When Cu3 Pt1 Sc4 (#166) is calculated with r²SCAN, the interband ε2 (3 eV) is 5.9 and the interband ε2 (5 eV) is 10.

We ran r²SCAN on P1 Rh1 Ti1 (#62) and found that its interband ε2 (3 eV) is 18 and its interband ε2 (5 eV) is 9.1.

We ran r²SCAN on Ca2Pt4Zn3Ga (P-4m2) and found that its interband ε2 (3 eV) is 8.8 and its interband ε2 (5 eV) is 4.8.

We ran r²SCAN on Ga2 In2 Sr3 (#12) and found that its interband ε2 (3 eV) is 8.0 and its interband ε2 (5 eV) is 4.7.

We ran r²SCAN on Ir1 Ni1 Sc1 Zn1 (#47) and found that its interband ε2 (3 eV) is 13 and its interband ε2 (5 eV) is 9.2.

We ran r²SCAN on Al1 Fe6 Si1 (#123) and found that its interband ε2 (0.5 eV) is 50, its interband ε2 (0.75 eV) is 45, its interband ε2 (1 eV) is 46, its interband ε2 (1.25 eV) is 40, its interband ε2 (1.5 eV) is 39 and its interband ε2 (2 eV) is 26.

We ran r²SCAN on HfZr3N4 (R-3m) and found that its interband ε2 (3 eV) is 0.65 and its interband ε2 (5 eV) is 3.3.

When Cu3 La2 Ni1 (#25) is calculated with r²SCAN, the interband ε2 (3 eV) is 11 and the interband ε2 (5 eV) is 4.3.

When Ca1 Ga1 Ge1 Pd2 (#129) is calculated with r²SCAN, the interband ε2 (0.5 eV) is 88, the interband ε2 (0.75 eV) is 45, the interband ε2 (1 eV) is 25, the interband ε2 (1.25 eV) is 19, the interband ε2 (1.5 eV) is 18 and the interband ε2 (2 eV) is 8.6.

We ran r²SCAN on Ir1 La2 O2 P2 Rh1 (#115) and found that its interband ε2 (0.5 eV) is 8.1, its interband ε2 (0.75 eV) is 6.0, its interband ε2 (1 eV) is 5.9, its interband ε2 (1.25 eV) is 4.5, its interband ε2 (1.5 eV) is 3.3 and its interband ε2 (2 eV) is 4.6.

We ran r²SCAN on Cr2 Fe1 Ni9 (#123) and found that its interband ε2 (3 eV) is 17 and its interband ε2 (5 eV) is 5.4.

When Ca2 Cu4 Ge1 Sb3 (#115) is calculated with r²SCAN, the interband ε2 (0.5 eV) is 98, the interband ε2 (0.75 eV) is 29, the interband ε2 (1 eV) is 20, the interband ε2 (1.25 eV) is 13, the interband ε2 (1.5 eV) is 7.7 and the interband ε2 (2 eV) is 11.

When Fe1 Ge1 Mn1 (#189) is calculated with r²SCAN, the interband ε2 (3 eV) is 13 and the interband ε2 (5 eV) is 9.8.

When CaMg2Au4 (Immm) is calculated with r²SCAN, the interband ε2 (3 eV) is 5.7 and the interband ε2 (5 eV) is 4.4.

When La6 Ni6 P17 (#217) is calculated with r²SCAN, the interband ε2 (0.5 eV) is 16, the interband ε2 (0.75 eV) is 9.0, the interband ε2 (1 eV) is 8.6, the interband ε2 (1.25 eV) is 8.8, the interband ε2 (1.5 eV) is 10 and the interband ε2 (2 eV) is 15.

We ran r²SCAN on Zr2Co6C (Fm-3m) and found that its interband ε2 (3 eV) is 28 and its interband ε2 (5 eV) is 13.

We ran r²SCAN on Al1 Mo6 Si1 (#200) and found that its interband ε2 (3 eV) is 24 and its interband ε2 (5 eV) is 14.

When In2 Mg8 Sb1 (#12) is calculated with r²SCAN, the interband ε2 (3 eV) is 7.7 and the interband ε2 (5 eV) is 1.7.

When Ba1 Ge1 Si1 Zn2 (#107) is calculated with r²SCAN, the interband ε2 (3 eV) is 20 and the interband ε2 (5 eV) is 6.7.

We ran r2SCAN+rVV10 on Bi4 Ir1 Pt1 (#10) and found that its interband ε2 (0.5 eV) is 64, its interband ε2 (0.75 eV) is 32, its interband ε2 (1 eV) is 25, its interband ε2 (1.25 eV) is 23, its interband ε2 (1.5 eV) is 21 and its interband ε2 (2 eV) is 20.

We ran r²SCAN on Al1 Cu2 Pd3 (#65) and found that its interband ε2 (0.5 eV) is 61, its interband ε2 (0.75 eV) is 39, its interband ε2 (1 eV) is 32, its interband ε2 (1.25 eV) is 25, its interband ε2 (1.5 eV) is 24 and its interband ε2 (2 eV) is 15.

When Au1 Cl5 Ga1 (#15) is calculated with r2SCAN+rVV10, the interband ε2 (0.5 eV) is 0.17, the interband ε2 (0.75 eV) is 0.04, the interband ε2 (1 eV) is 0.02, the interband ε2 (1.25 eV) is 0.02, the interband ε2 (1.5 eV) is 0.20 and the interband ε2 (2 eV) is 0.41.

When Ca4PtSn3 (Pmm2) is calculated with r²SCAN, the interband ε2 (3 eV) is 11 and the interband ε2 (5 eV) is 6.3.

When Cu3 Ni4 O12 Zr1 (#204) is calculated with r2SCAN+U, the interband ε2 (0.5 eV) is 33, the interband ε2 (0.75 eV) is 17, the interband ε2 (1 eV) is 11, the interband ε2 (1.25 eV) is 8.7, the interband ε2 (1.5 eV) is 7.5 and the interband ε2 (2 eV) is 4.0.